At the DFT (r2SCAN) level, LuCu4Al8 (I4/mmm) shows a cell volume V of 384.0 Å³, a number of atoms in the cell of 26 and a volume per atom of 14.77 Å³.